{"formula": "ordered Al0.75In0.25As", "sg": "P-43m", "xc": "r2SCAN+D3(BJ)", "unit cell volume (8 atoms) [Å³]": 190.4}